DFT results

Calculations on CrB-type CaSi with PET-OMAD-S (machine-learned potential) yield a unit-cell volume (Z = 4) of 184.1 Å³. With hybrid DFT (HSE06), we obtain for O20 V1 Zr9 [No. 1] a unit-cell volume (30 atoms) of 346.5 Å³ and a volume per atom of 11.55 Å³. Calculations on SrPd4O8 [R-3m] with MACE-MPA-0 (machine-learned potential) yield a unit-cell volume (hexagonal axes, 39 atoms) of 609.6 Å³ and a volume per atom of 15.63 Å³. Calculations on Li3AgSc4Se8 [P-3m1] with PET-OMAD-S (machine-learned potential) yield a unit-cell volume of 323.4 Å³ and a number of atoms in the cell of 16. Calculations on C15 HfCo2 with DFT-PBE yield a unit-cell volume (24 atoms) of 326.0 Å³. Calculations on Rb2LaNpS4 [P2/m] with r²SCAN+rVV10 yield a unit-cell volume (Z = 1) of 236.3 Å³ and a volume per atom of 29.54 Å³. With rev-vdW-DF2, we obtain for Pt2 S1 Se5 Ti1 [No. 156] a unit-cell volume (Z = 1) of 188.2 Å³. Calculations on Al1 Hf2 N3 [No. 71] with hybrid DFT (HSE06) yield a unit-cell volume (Z = 2) of 127.5 Å³ and a volume per atom of 10.62 Å³.